Computed values

Calculations on electrons in Si(CN2)2 [Pn-3m] with r2SCAN + spin-orbit coupling yield a Seebeck coefficient (1e+18 cm⁻³ doping, 300 K) of -711 uV/K, a Seebeck coefficient (1e+19 cm⁻³ doping, 300 K) of -512 uV/K, a Seebeck coefficient (1e+20 cm⁻³ doping, 300 K) of -316 uV/K and a Seebeck coefficient (1e+21 cm⁻³ doping, 300 K) of -128 uV/K.

With HSE06 + spin-orbit coupling, we obtain for holes in Ba5Bi2O2 [C2/m] a Seebeck coefficient (1e+18 cm⁻³ doping, 300 K) of 571 uV/K, a Seebeck coefficient (1e+19 cm⁻³ doping, 300 K) of 378 uV/K, a Seebeck coefficient (1e+20 cm⁻³ doping, 300 K) of 212 uV/K and a Seebeck coefficient (1e+21 cm⁻³ doping, 300 K) of 74 uV/K.

With HSE06 + spin-orbit coupling, we obtain for positive charge carriers (holes) in Sn4Sr4O11 [Pm, #6] a Seebeck coefficient (1e+18 cm⁻³ doping, 300 K) of 526 uV/K, a Seebeck coefficient (1e+19 cm⁻³ doping, 300 K) of 331 uV/K, a Seebeck coefficient (1e+20 cm⁻³ doping, 300 K) of 154 uV/K and a Seebeck coefficient (1e+21 cm⁻³ doping, 300 K) of 31 uV/K.

Calculations on positive charge carriers (holes) in ditin trisulfide [P21/m, #11] with HSE06 + spin-orbit coupling yield a Seebeck coefficient (1e+18 cm⁻³ doping, 300 K) of 432 uV/K, a Seebeck coefficient (1e+19 cm⁻³ doping, 300 K) of 240 uV/K, a Seebeck coefficient (1e+20 cm⁻³ doping, 300 K) of 93 uV/K and a Seebeck coefficient (1e+21 cm⁻³ doping, 300 K) of 39 uV/K.